Simulation summary

compound, space group, case, method, remark, result, experiment
Sr24RhSi7O8, Pm, -, r2SCAN+rVV10, -, density 4.16 g/cm³; cohesive energy 4.21 eV/atom; states at Fermi level 0.109 per eV per atom, -
(110) tetragonal La4310 surface, -, -, r2SCAN, -, work function 5.06 eV, -
HgCdRe2O8, C2/m, -, r2SCAN+rVV10, -, energy above hull 47 meV/atom; cohesive energy 4.92 eV/atom; density 6.17 g/cm³; formation energy with spin-orbit coupling -1.496 eV/atom, -
YMg2AgAu4, R-3m, -, r2SCAN, -, reflectance (450 nm) 57 %; reflectance (550 nm) 64 %; reflectance (633 nm) 73 %; reflectance (650 nm) 74 %, -
Nb6WIn, Pm-3, -, r2SCAN, -, "electrons per atom (filled shells, In 5p) 2.4; band centre from the Fermi level (filled shells, In 5p) -2.53 eV", -
V2MoO6, P-31m, -, revTPSS, -, magnetic moment 0.44 μB per atom, -
FrAgF5, C2/m, -1% biaxial strain in the (010) plane, r2SCAN+SOC, -, density of states within about 0.2 eV of the Fermi level 0.074 states/eV per atom, -
CaAu4Al4, P42/nmc, -, r2SCAN, -, absorption of a small sphere in water (400 to 700 nm) 17 μm²/μm³; absorption of a small sphere in water (700 to 1350 nm) 3.9 μm²/μm³, -
Cu12AuGa3, P4/mmm, -, r2SCAN, -, interband ε2 (0.5 eV) 100; interband ε2 (0.75 eV) 41; interband ε2 (1 eV) 25; interband ε2 (1.25 eV) 14; interband ε2 (1.5 eV) 8.6; interband ε2 (2 eV) 7.1, -
Sr3AsP, P21/c, -, r2SCAN+rVV10, -, theoretical least direct gap 0.91 eV, -
(210) Hg2Cd2TeSe3 surface, C2, -, r2SCAN+rVV10, -, surface energy 0.36 J/m², -
CuTiNS, R-3m, at 4 GPa, PBEsol, -, volume 12.2 Å³ per atom, -
BiAsO4, Cmcm, -, r2SCAN, -, density 6.54 g/cm³, "BiAsO4 (rooseveltite, monazite type, P21/c): density 6.86 g/cm³"
Sr2PdPt3Si4, P-4m2, -, r2SCAN, -, absorption of a small sphere in water (400 to 700 nm) 31 μm²/μm³; absorption of a small sphere in water (700 to 1350 nm) 4.7 μm²/μm³, -
Sr2(CN2)Cl2, C2/m, -, r2SCAN shifted to the HSE06 gap, -, onset of direct absorption at 1 per μm 6.01 eV; theoretical onset above band gap 0.54 eV; onset of direct absorption at 10 per μm 6.06 eV; direct absorption at 589 nm 0.00 per μm; efficiency of an ideal solar cell 0.5 μm thick by direct absorption 0.0 %, -
NiAl(110) on TaN(10−10) (tungsten carbide structure), -, -, r2SCAN+rVV10, -, work of separation 1.75 J/m²; work of adhesion (at most twice the metal's surface energy) 1.75 J/m²; contact angle 97.1 degrees; spacing 1.89 Å, -
(21-34) Bi3ScS6 surface, R-3, -, r2SCAN+rVV10, -, surface energy 0.47 J/m², -
ErU2O2S3, I4/mmm, -, r2SCAN, -, site moments without 4f moments (O) -0.04 μB, -
K2Ba5Mg3H18, R-3m, -, "r2SCAN+U ΔSCF, scaled to measurement", -, estimated energy of Ce³⁺'s lowest 4f-5d absorption 2.04 eV, -
Pd2CuAl, I4/mmm, -, r2SCAN, -, lowest optical phonon at the zone centre (negative if imaginary) 119.4 cm⁻¹, -
La2YSnN, P4/mmm, -, r2SCAN+rVV10, -, field gradient Vzz (La) -24.9 ×10²¹ V/m²; field gradient's asymmetry (La) 0.01; quadrupole coupling size (La) 124 MHz; highest NQR line (La) 26.6 MHz; field gradient Vzz (Y) -20.5 ×10²¹ V/m²; field gradient's asymmetry (Y) 0.00, -
La8Ga2Ge, C2/m, -, r2SCAN, -, interband ε2 (3 eV) 12; interband ε2 (5 eV) 5.0, -
ScPdGa, P-6m2, -, LDA, -, lowest optical phonon at the zone centre (negative if imaginary) 98.09 cm⁻¹, -
EuBS3O12, C2/c, -, r2SCAN, -, effective density of valence states at 300 K 7.9e+20 per cm³; distance to the next valence band of its spin 0.00 eV; distance to the valence top of the other spin 0.08 eV, -
LaFe3(BO3)4, R32, "(10-11) surface, ending in O over O and Fe and, on the other side, ending in O over O and B", r2SCAN+U, -, mean surface energy 0.81 J/m²; filled surface states above valence top 0.60 eV; empty surface states below conduction bottom 0.22 eV; mean tensile surface stress averaged over directions 2.0 N/m, -
Pnma Ru2Si(010)/Pnma GeS(001), -, -, r2SCAN+rVV10, this method failed a lab check: work of separation, work of separation 1.81 J/m², -
γ-calcium metaphosphate, -, -, r2SCAN, -, largest longitudinal e 0.21 C/m²; largest longitudinal d 3.2 pC/N; largest shear d 5.8 pC/N; size of hydrostatic d 0.3 pC/N; largest longitudinal g 60.3 mV m/N; largest thickness coupling k2 0.7 %, -
C18H16O4, P21, -, r2SCAN+rVV10, -, mean Bader basin volume (C) 9.7 Å³; mean Bader basin volume (H) 6.4 Å³; mean Bader basin volume (O) 15.9 Å³, -
TlMnSn2Cl8, P-1, -, r2SCAN+U+rVV10, -, magnetisation 0.15 T, -
AgSi2BO6, C2/c, -, r2SCAN, -, electron density of states mass 0.62 m_e; effective density of conduction states at 300 K 1.2e+19 per cm³; distance to the next conduction band 2.28 eV; hole mass 4.1 m_e; hole density of states mass 4.1 m_e; effective density of valence states at 300 K 2.1e+20 per cm³, -
Ta2Nb10Sn3As, Pmmm, "Mg-for-Sn substitution (next to 10 Nb and 2 Ta), 1 in 6", r2SCAN+SOC, -, density of states within about 0.4 eV of the Fermi level 0.975 states/eV per atom, -
LaInGaSn, Pmmm, -, r2SCAN, -, states at Fermi level with spin-orbit coupling 0.46 per eV per atom, -